Computed values

Formula	Symmetry	System	Method	Remark	Result
D019 Ni3In	-	-	DFT (PBEsol)	-	magnetization M 0.12 μB per atom
BaFe(SeO4)2	P-1	-	r2SCAN+U	-	electron density-of-states effective mass 0.33 mₑ; effective conduction band density of states (300 K) 4.8e+18 cm⁻³; CB1–CB2 separation within the CBM spin channel 1.20 eV; separation between Ec↑ and Ec↓ 0.14 eV; hole effective mass 19 mₑ; mh* (DOS) 13 mₑ
Sc2Rh5ZnB2	P4/mbm	-	r2SCAN meta-GGA	-	total e–ph coupling constant 0.33; share of the total EPC constant due to the three lowest-frequency phonon branches 14 %; superconducting transition temperature 0.00 K; superconducting critical temperature Tc (anisotropic calculation) 0.00 K; phonon-enhanced Sommerfeld coefficient 13 mJ/(K² mol of formula units); Fermi-level density of states g(EF) summed over spin 0.43 per eV per atom
ZrSiO4 glass	-	substitutional hydrogen impurity at the oxygen site (H_O)	HSE06 hybrid DFT	this method failed its lab check; a learned potential made the glass	SD of the (0/-1) level above EV over sites 0.34 eV